[DFT (r2SCAN)] ScRh3B4 (space group P63/m): energy above the ground-state hull = 0.0 meV/atom, atomisation energy per atom = 6.28 eV atom⁻¹, electronic density of states at the Fermi level N(EF) = 0.12 per eV per atom, unenhanced Sommerfeld coefficient γ = 2.32 mJ/(mol K²), ρ = 7.83 g/cm^3
[DFT (r2SCAN)] NaPtUSe3 (space group Cmcm): energy above the ground-state hull = 87 meV/atom, atomisation energy per atom = 4.47 eV atom⁻¹, electronic density of states at the Fermi level N(EF) = 0.43 per eV per atom, unenhanced Sommerfeld coefficient γ = 6.12 mJ/(mol K²), ρ = 7.92 g/cm^3, DFT+SOC formation energy = -1.160 eV atom⁻¹
[DFT (r2SCAN)] LaAg3 (space group Pmmn): energy above the ground-state hull = 58 meV/atom, atomisation energy per atom = 3.34 eV atom⁻¹, electronic density of states at the Fermi level N(EF) = 0.45 per eV per atom, unenhanced Sommerfeld coefficient γ = 4.24 mJ/(mol K²), ρ = 8.41 g/cm^3
[DFT (r2SCAN)] Y3Cu2B2N3 (space group I4/mmm): energy above the ground-state hull = 51 meV/atom, atomisation energy per atom = 5.90 eV atom⁻¹, electronic density of states at the Fermi level N(EF) = 0.25 per eV per atom, unenhanced Sommerfeld coefficient γ = 6.0 mJ/(mol K²), ρ = 6.14 g/cm^3
[r²SCAN+rVV10] Rb8O2Cl3 (space group C2/m): energy above the ground-state hull = 82 meV/atom, atomisation energy per atom = 2.75 eV atom⁻¹, electronic density of states at the Fermi level N(EF) = 0.12 per eV per atom, unenhanced Sommerfeld coefficient γ = 3.5 mJ/(mol K²), ρ = 2.68 g/cm^3
[DFT (r2SCAN)] TmH3 (space group P-3c1): energy above the ground-state hull = 0.0 meV/atom, electronic density of states at the Fermi level N(EF) = 0.007 per eV per atom, unenhanced Sommerfeld coefficient γ = 0.064 mJ/(mol K²), ρ = 8.05 g/cm^3 [experiment: TmH3 (hexagonal, P-3c1): density = 7.84 g/cm³]
[DFT (r2SCAN)] Th3Au4 (space group R-3): energy above the ground-state hull = 0.0 meV/atom, atomisation energy per atom = 5.22 eV atom⁻¹, electronic density of states at the Fermi level N(EF) = 0.89 per eV per atom, unenhanced Sommerfeld coefficient γ = 14.70 mJ/(mol K²), ρ = 14.25 g/cm^3, DFT+SOC formation energy = -0.763 eV atom⁻¹
[DFT (r2SCAN)] SrAuZn2Sn (space group I4mm): energy above the ground-state hull = 31 meV/atom, atomisation energy per atom = 2.78 eV atom⁻¹, electronic density of states at the Fermi level N(EF) = 0.31 per eV per atom, unenhanced Sommerfeld coefficient γ = 3.70 mJ/(mol K²), ρ = 7.83 g/cm^3, DFT+SOC formation energy = -0.501 eV atom⁻¹
[DFT (r2SCAN)] YPdAs (space group P-62m): energy above the ground-state hull = 13 meV/atom, atomisation energy per atom = 4.99 eV atom⁻¹, electronic density of states at the Fermi level N(EF) = 0.11 per eV per atom, unenhanced Sommerfeld coefficient γ = 0.75 mJ/(mol K²), ρ = 7.73 g/cm^3
[DFT (r2SCAN)] Nb2Ge (space group I4/mcm): energy above the ground-state hull = 85 meV/atom, atomisation energy per atom = 6.01 eV atom⁻¹, electronic density of states at the Fermi level N(EF) = 0.62 per eV per atom, unenhanced Sommerfeld coefficient γ = 4.38 mJ/(mol K²), ρ = 8.40 g/cm^3
[DFT (r2SCAN)] MgHf4Ru5 (space group P4/mmm): energy above the ground-state hull = 27 meV/atom, atomisation energy per atom = 6.56 eV atom⁻¹, electronic density of states at the Fermi level N(EF) = 0.36 per eV per atom, unenhanced Sommerfeld coefficient γ = 8.6 mJ/(mol K²), ρ = 12.5 g/cm^3, DFT+SOC formation energy = -0.704 eV atom⁻¹
[DFT (r2SCAN)] Co2CuSi2 (space group P4/mbm): energy above the ground-state hull = 91 meV/atom, atomisation energy per atom = 4.83 eV atom⁻¹, electronic density of states at the Fermi level N(EF) = 0.24 per eV per atom, unenhanced Sommerfeld coefficient γ = 2.80 mJ/(mol K²), ρ = 7.15 g/cm^3
[DFT (r2SCAN)] La3Ga4Al7 (space group C2/m): energy above the ground-state hull = 33 meV/atom, atomisation energy per atom = 3.95 eV atom⁻¹, electronic density of states at the Fermi level N(EF) = 0.26 per eV per atom, unenhanced Sommerfeld coefficient γ = 8.5 mJ/(mol K²), ρ = 5.11 g/cm^3
[DFT (r2SCAN)] Nb7Ir6 (space group R-3m): energy above the ground-state hull = 31 meV/atom, atomisation energy per atom = 7.29 eV atom⁻¹, electronic density of states at the Fermi level N(EF) = 0.81 per eV per atom, unenhanced Sommerfeld coefficient γ = 25.0 mJ/(mol K²), ρ = 13.99 g/cm^3, DFT+SOC formation energy = -0.552 eV atom⁻¹
[DFT (r2SCAN)] RuPtAl2 (space group Fm-3m): energy above the ground-state hull = 36 meV/atom, atomisation energy per atom = 5.76 eV atom⁻¹, electronic density of states at the Fermi level N(EF) = 0.26 per eV per atom, unenhanced Sommerfeld coefficient γ = 2.40 mJ/(mol K²), ρ = 10.73 g/cm^3, DFT+SOC formation energy = -0.961 eV atom⁻¹
[DFT (r2SCAN)] Ca3AgAu6Ge4 (space group Imm2): energy above the ground-state hull = 20 meV/atom, atomisation energy per atom = 3.74 eV atom⁻¹, electronic density of states at the Fermi level N(EF) = 0.31 per eV per atom, unenhanced Sommerfeld coefficient γ = 10.1 mJ/(mol K²), ρ = 10.08 g/cm^3, DFT+SOC formation energy = -0.525 eV atom⁻¹
[DFT (r2SCAN)] Sr2CeIrO6 (space group P21/c): energy above the ground-state hull = 15 meV/atom, atomisation energy per atom = 5.81 eV atom⁻¹, electronic density of states at the Fermi level N(EF) = 0.16 per eV per atom, unenhanced Sommerfeld coefficient γ = 3.7 mJ/(mol K²), ρ = 7.10 g/cm^3, DFT+SOC formation energy = -2.659 eV atom⁻¹
[DFT (r2SCAN)] Pt6Bi2As (space group C2/m): energy above the ground-state hull = 121 meV/atom, atomisation energy per atom = 4.72 eV atom⁻¹, electronic density of states at the Fermi level N(EF) = 0.66 per eV per atom, unenhanced Sommerfeld coefficient γ = 14.04 mJ/(mol K²), ρ = 16.56 g/cm^3, DFT+SOC formation energy = -0.014 eV atom⁻¹
[r²SCAN+rVV10] Y6Sn2AsTe3 (space group C2/m): energy above the ground-state hull = 11 meV/atom, atomisation energy per atom = 5.08 eV atom⁻¹, electronic density of states at the Fermi level N(EF) = 0.21 per eV per atom, unenhanced Sommerfeld coefficient γ = 6.0 mJ/(mol K²), ρ = 5.91 g/cm^3, DFT+SOC formation energy = -1.449 eV atom⁻¹
[DFT (r2SCAN)] Ca3TiTa3N8 (space group R-3m): energy above the ground-state hull = 41 meV/atom, atomisation energy per atom = 6.33 eV atom⁻¹, electronic density of states at the Fermi level N(EF) = 0.15 per eV per atom, unenhanced Sommerfeld coefficient γ = 5.4 mJ/(mol K²), ρ = 7.31 g/cm^3, DFT+SOC formation energy = -1.457 eV atom⁻¹
[DFT (r2SCAN)] Ca6AgZn5 (space group Cmmm): energy above the ground-state hull = 31 meV/atom, atomisation energy per atom = 2.13 eV atom⁻¹, electronic density of states at the Fermi level N(EF) = 0.63 per eV per atom, unenhanced Sommerfeld coefficient γ = 17.8 mJ/(mol K²), ρ = 3.82 g/cm^3
[DFT (r2SCAN)] Gd3Ni7B2 (space group P63/mmc): energy above the ground-state hull = 0.0 meV/atom, atomisation energy per atom = 5.19 eV atom⁻¹, electronic density of states at the Fermi level N(EF) = 0.42 per eV per atom, unenhanced Sommerfeld coefficient γ = 12.0 mJ/(mol K²), ρ = 9.44 g/cm^3
[DFT (r2SCAN)] ordered Sr0.5Ca0.5Al2 (space group F-43m): energy above the ground-state hull = 18 meV/atom, atomisation energy per atom = 3.35 eV atom⁻¹, electronic density of states at the Fermi level N(EF) = 0.44 per eV per atom, unenhanced Sommerfeld coefficient γ = 3.09 mJ/(mol K²), ρ = 2.92 g/cm^3
[DFT (r2SCAN)] LaRuZn11 (space group C2/m): energy above the ground-state hull = 48 meV/atom, atomisation energy per atom = 2.25 eV atom⁻¹, electronic density of states at the Fermi level N(EF) = 0.36 per eV per atom, unenhanced Sommerfeld coefficient γ = 10.9 mJ/(mol K²), ρ = 7.76 g/cm^3
[DFT (r2SCAN)] PdAu3Ga3 (space group C2/m): energy above the ground-state hull = 94 meV/atom, atomisation energy per atom = 3.50 eV atom⁻¹, electronic density of states at the Fermi level N(EF) = 0.24 per eV per atom, unenhanced Sommerfeld coefficient γ = 3.99 mJ/(mol K²), ρ = 11.76 g/cm^3, DFT+SOC formation energy = -0.238 eV atom⁻¹
[DFT (r2SCAN)] LaNiAs (space group I41md): energy above the ground-state hull = 58 meV/atom, atomisation energy per atom = 4.99 eV atom⁻¹, electronic density of states at the Fermi level N(EF) = 0.51 per eV per atom, unenhanced Sommerfeld coefficient γ = 3.63 mJ/(mol K²), ρ = 7.34 g/cm^3
[DFT (r2SCAN)] Ca2PdAu3In2 (space group P3m1): energy above the ground-state hull = 25 meV/atom, atomisation energy per atom = 3.61 eV atom⁻¹, electronic density of states at the Fermi level N(EF) = 0.48 per eV per atom, unenhanced Sommerfeld coefficient γ = 9.04 mJ/(mol K²), ρ = 9.59 g/cm^3, DFT+SOC formation energy = -0.697 eV atom⁻¹
[DFT (r2SCAN)] Mg5Au4Ga4 (space group I4/m): energy above the ground-state hull = 78 meV/atom, atomisation energy per atom = 2.94 eV atom⁻¹, electronic density of states at the Fermi level N(EF) = 0.32 per eV per atom, unenhanced Sommerfeld coefficient γ = 9.8 mJ/(mol K²), ρ = 8.17 g/cm^3, DFT+SOC formation energy = -0.371 eV atom⁻¹
[DFT (r2SCAN)] Sr2PtSn2 (space group C2/m): energy above the ground-state hull = 20 meV/atom, atomisation energy per atom = 4.02 eV atom⁻¹, electronic density of states at the Fermi level N(EF) = 0.45 per eV per atom, unenhanced Sommerfeld coefficient γ = 5.30 mJ/(mol K²), ρ = 7.03 g/cm^3, DFT+SOC formation energy = -0.848 eV atom⁻¹
[DFT (r2SCAN)] Sc2FeZn3 (space group R-3m): energy above the ground-state hull = 66 meV/atom, atomisation energy per atom = 3.14 eV atom⁻¹, electronic density of states at the Fermi level N(EF) = 0.63 per eV per atom, unenhanced Sommerfeld coefficient γ = 9.00 mJ/(mol K²), ρ = 5.84 g/cm^3
[DFT (r2SCAN)] SrCa2LaPd (space group P4/mmm): energy above the ground-state hull = 40 meV/atom, atomisation energy per atom = 3.11 eV atom⁻¹, electronic density of states at the Fermi level N(EF) = 0.57 per eV per atom, unenhanced Sommerfeld coefficient γ = 6.65 mJ/(mol K²), ρ = 3.53 g/cm^3
[DFT (r2SCAN)] LaScNi17 (space group R3m): energy above the ground-state hull = 38 meV/atom, atomisation energy per atom = 4.71 eV atom⁻¹, electronic density of states at the Fermi level N(EF) = 1.07 per eV per atom, unenhanced Sommerfeld coefficient γ = 47.7 mJ/(mol K²), ρ = 8.42 g/cm^3